Calculated properties

Formula  Space group  Method  Calculated optical absorption onset relative to E_g [eV]  Direct absorption onset at α = 10 μm⁻¹ [eV]  Direct contribution to the absorption coefficient at 589 nm [per μm]  η_max of an ideal 0.5 μm thick solar cell (direct transitions only) [%]
Mg₂Sr₂As₃  C2/m  r2SCAN+rVV10 shifted to the HSE06 gap  0.51  2.22  7.5  21.8